Task: estimate the r2SCAN (on a learned potential's structures, which DFT didn't relax again where its forces were small, with any size correction from that potential's own relaxations) result for orthorhombic calcium bismuth tantalate (ion: O, by: vacancy, directions: 1).
Answer: migration barrier for O by vacancies along the easiest path 0.59 eV